Calculated properties

| crystal | space group | functional | result |
|---|---|---|---|
| Tl3NpV2S6 | C2/m | r2SCAN | magnitude of the Np spin magnetic moment with spin-orbit coupling 2.98 μ_B; net spin magnetic moment including spin–orbit interaction 7.86 μB per formula unit |
| CdNpBr6 | C2/m | r²SCAN+rVV10 | magnitude of the Np spin magnetic moment with spin-orbit coupling 2.81 μ_B |
| Li2CaNpBr8 | P-1 | r²SCAN+rVV10 | magnitude of the Np spin magnetic moment with spin-orbit coupling 2.81 μ_B; net spin magnetic moment including spin–orbit interaction 2.88 μB per formula unit |
| TiPtGa2 | Cmcm | r2SCAN | magnitude of the Ti spin magnetic moment with spin-orbit coupling 0.46 μ_B; net spin magnetic moment including spin–orbit interaction 0.52 μB per formula unit |
| MnSnOCl2 | Cmcm | r²SCAN+U+rVV10 | magnitude of the Mn spin magnetic moment with spin-orbit coupling 4.34 μ_B |
| Rb2HgPaCl6 | R3 | r²SCAN+rVV10 | magnitude of the Pa spin magnetic moment with spin-orbit coupling 0.86 μ_B; net spin magnetic moment including spin–orbit interaction 0.93 μB per formula unit |
| BaLaBiNiO6 | P1 | r²SCAN+U | magnitude of the Ni spin magnetic moment with spin-orbit coupling 1.67 μ_B |
| Ce6TaO12 | R-3 | r²SCAN+U | magnitude of the Ce spin magnetic moment with spin-orbit coupling 0.77 μ_B; net spin magnetic moment including spin–orbit interaction 4.94 μB per formula unit |
| CuHgF4 | I4/mcm | r2SCAN | magnitude of the Cu spin magnetic moment with spin-orbit coupling 0.75 μ_B |
| Na4NpSb3Te8 | R-3m | r²SCAN+rVV10 | magnitude of the Np spin magnetic moment with spin-orbit coupling 3.68 μ_B |
| K2NpO2Br4 | C2/m | r²SCAN+U | magnitude of the Np spin magnetic moment with spin-orbit coupling 0.75 μ_B |
| Gd3AcV4O16 | C222 | r2SCAN | magnitude of the Gd spin magnetic moment with spin-orbit coupling 6.85 μ_B; net spin magnetic moment including spin–orbit interaction 6.97 μB per formula unit |
| NaY2IrO6 | P21/c | r2SCAN | magnitude of the Ir spin magnetic moment with spin-orbit coupling 0.74 μ_B |
| CsUPo2 | P63/mmc | r²SCAN+rVV10 | magnitude of the U spin magnetic moment with spin-orbit coupling 2.73 μ_B; net spin magnetic moment including spin–orbit interaction 2.92 μB per formula unit |
| BaRuIrO6 | P312 | r2SCAN | magnitude of the Ru spin magnetic moment with spin-orbit coupling 1.20 μ_B; magnitude of the Ir spin magnetic moment with spin-orbit coupling 0.51 μ_B |
| CuH3IO6·H2O | P212121 | r²SCAN+rVV10 | magnitude of the Cu spin magnetic moment with spin-orbit coupling 0.67 μ_B |
| Ti2PdAuAl2 | P-6m2 | r2SCAN | magnitude of the Ti spin magnetic moment with spin-orbit coupling 0.68 μ_B; net spin magnetic moment including spin–orbit interaction 1.81 μB per formula unit |
| Pu2Ni2Sn | P4/mbm | r2SCAN | magnitude of the Pu spin magnetic moment with spin-orbit coupling 4.36 μ_B |
| La3Mn4AmO12 | Pm | r²SCAN+U | magnitude of the Mn spin magnetic moment with spin-orbit coupling 3.45 μ_B; magnitude of the Am spin magnetic moment with spin-orbit coupling 5.24 μ_B; net spin magnetic moment including spin–orbit interaction 10.17 μB per formula unit |
| Hf2FeGa3 | P63/mmc | r2SCAN | magnitude of the Fe spin magnetic moment with spin-orbit coupling 2.48 μ_B |
| Ta2Fe3Co | P63/mmc | r2SCAN | magnitude of the Ta spin magnetic moment with spin-orbit coupling 0.17 μ_B; magnitude of the Fe spin magnetic moment with spin-orbit coupling 2.46 μ_B; magnitude of the Co spin magnetic moment with spin-orbit coupling 1.77 μ_B; net spin magnetic moment including spin–orbit interaction 8.17 μB per formula unit |
| MgMn3I8 | R-3m | r²SCAN+U+rVV10 | magnitude of the Mn spin magnetic moment with spin-orbit coupling 4.63 μ_B |
| MoPd3Pt12 | P4/mmm | r2SCAN | magnitude of the Mo spin magnetic moment with spin-orbit coupling 0.00 μ_B; net spin magnetic moment including spin–orbit interaction 0.00 μB per formula unit |
| TlCdVBr6 | C2 | r²SCAN+U+rVV10 | magnitude of the V spin magnetic moment with spin-orbit coupling 1.86 μ_B |
| Ni4Au3 | I4/mmm | r2SCAN | magnitude of the Ni spin magnetic moment with spin-orbit coupling 0.76 μ_B |
| TlBa2RuO6 | C2/m | r2SCAN | magnitude of the Ru spin magnetic moment with spin-orbit coupling 1.57 μ_B |
| Ni6Pt12Cu | R-3 | r2SCAN | magnitude of the Ni spin magnetic moment with spin-orbit coupling 0.96 μ_B; magnitude of the Pt spin magnetic moment with spin-orbit coupling 0.26 μ_B; net spin magnetic moment including spin–orbit interaction 8.39 μB per formula unit |
| Na2UTi2S6 | C2/m | r2SCAN | magnitude of the U spin magnetic moment with spin-orbit coupling 1.80 μ_B; magnitude of the Ti spin magnetic moment with spin-orbit coupling 0.73 μ_B; net spin magnetic moment including spin–orbit interaction 3.89 μB per formula unit |
| FePd5Au4 | P4/mmm | r2SCAN | magnitude of the Fe spin magnetic moment with spin-orbit coupling 3.44 μ_B |
| LiPuRuRh | F-43m | r2SCAN | magnitude of the Pu spin magnetic moment with spin-orbit coupling 4.08 μ_B; magnitude of the Ru spin magnetic moment with spin-orbit coupling 0.63 μ_B; magnitude of the Rh spin magnetic moment with spin-orbit coupling 0.30 μ_B; net spin magnetic moment including spin–orbit interaction 3.78 μB per formula unit |
| TaVPt14 | P4/mmm | r2SCAN | magnitude of the V spin magnetic moment with spin-orbit coupling 1.40 μ_B |
| V2Rh3Pt3 | Pm | r2SCAN | magnitude of the V spin magnetic moment with spin-orbit coupling 0.51 μ_B; magnitude of the Rh spin magnetic moment with spin-orbit coupling 0.29 μ_B; net spin magnetic moment including spin–orbit interaction 0.08 μB per formula unit |